{"formula": "Sn2VF8", "sg": "C2/m", "xc": "r²SCAN+U+rVV10", "paramagnetic Curie–Weiss temperature [K]": 0.77}
{"formula": "C8H2Cu2N12O", "sg": "C2/c", "xc": "r²SCAN+rVV10", "paramagnetic Curie–Weiss temperature [K]": 1.5}
{"formula": "KYFeCl6", "sg": "C2", "xc": "r²SCAN+U+rVV10", "paramagnetic Curie–Weiss temperature [K]": -0.74}
{"formula": "In4CrCl6", "sg": "P4/mnc", "xc": "r²SCAN+U+rVV10", "paramagnetic Curie–Weiss temperature [K]": -4.0}
{"formula": "ZrTiBi", "sg": "P4/nmm", "xc": "r2SCAN meta-GGA", "paramagnetic Curie–Weiss temperature [K]": -63}
{"formula": "Zr3MnN", "sg": "Cmcm", "xc": "r2SCAN meta-GGA", "remark": "With all its spins parallel, the crystal lies 41 meV per spin above this order in r2SCAN, which is far less than in the model. So its spins don't follow the model, and none of these values can be relied on", "paramagnetic Curie–Weiss temperature [K]": -322}
{"formula": "Cu2MgV2O8", "sg": "C2/m", "xc": "r²SCAN+U", "paramagnetic Curie–Weiss temperature [K]": 9.5}
{"formula": "FeTiWO6", "sg": "P42nm", "xc": "r²SCAN+U", "paramagnetic Curie–Weiss temperature [K]": -5.0}
{"formula": "LiIrF5", "sg": "C2/c", "xc": "r2SCAN meta-GGA", "remark": "Some of its fitted couplings may be false, so none of these values can be relied on", "paramagnetic Curie–Weiss temperature [K]": -5.8}
{"formula": "BaFeF6", "sg": "I4/mmm", "xc": "r²SCAN+U", "paramagnetic Curie–Weiss temperature [K]": 13}
{"formula": "TlRuTeO6", "sg": "P312", "xc": "r2SCAN meta-GGA", "paramagnetic Curie–Weiss temperature [K]": -203}
{"formula": "KNaAgF6", "sg": "C2", "xc": "r2SCAN meta-GGA", "paramagnetic Curie–Weiss temperature [K]": -0.29}
{"formula": "Ba3Fe3Se7", "sg": "P63mc", "xc": "r2SCAN meta-GGA", "remark": "With all its spins parallel, the crystal lies 246 meV per spin above this order in r2SCAN+rVV10, which is far more than in the model. So its spins don't follow the model, and none of these values can be relied on", "paramagnetic Curie–Weiss temperature [K]": -516}